First-principles data

KAuTl₂ (space group P6₃/mmc); r²SCAN; formation enthalpy: -0.16 eV/atom